First-principles data

CsGdZnS3 (space group Cmcm, No. 63) by r²SCAN+rVV10 -> Gd quadrupolar coupling constant CQ (absolute value) 213 MHz, highest ν_NQR(Gd) 110 MHz, Vzz(Zn) -4.83 ×10²¹ V/m², EFG asymmetry (Zn) 0.03, Zn quadrupolar coupling constant CQ (absolute value) 14.3 MHz, highest ν_NQR(Zn) 4.27 MHz
cubic iridium (111)/body-centered cubic niobium (100) stack, lattice match 4 by r²SCAN+rVV10 -> ideal work of separation (W_sep) 5.44 J m-2, d_min (film–substrate) 2.51 angstrom, junction contact potential 1.97 eV
AuAgIn3Sn (space group Pmm2, No. 25), 1.5 GPa by r²SCAN -> mean atomic volume 23.7 Å³/atom
baddeleyite (ZrO2), n-type carriers by r²SCAN with spin–orbit coupling -> (PF/τ)_max (300 K) 9.6 ×10¹⁰ W/(m K² s), (PF/τ)_max (600 K) 24 ×10¹⁰ W/(m K² s), (PF/τ)_max (900 K) 39 ×10¹⁰ W/(m K² s)